crystal & symmetry & method & unit-cell volume (hexagonal axes) [Å³] & number of atoms in the cell \\
\hline
Sn2CGe & R3m & PET-MAD-S 1.6 (machine-learned potential) & 262.9 & 12 \\